| Crystal | Space group | Theory | Remark | Result |
|---|---|---|---|---|
| intermetallic CeAgCd2 | Fm-3m, cubic | DFT (PBEsol) | other calculations of this phase find no net moment | total spin moment per formula unit 0.73 μB |
| CeTcAsN | P4/nmm | DFT (r2SCAN) | - | net moment 0.8 μB/formula unit |
| intermetallic Co3CuAl2 | P3m1, trigonal | DFT (PBEsol) | doubtful; another spin order may be lower | total spin moment per formula unit 3.16 μB |
| intermetallic Gd3ZnGa2Al3 | P-62m, hexagonal | DFT (r2SCAN) | - | net magnetic moment 0.00 μB per formula unit |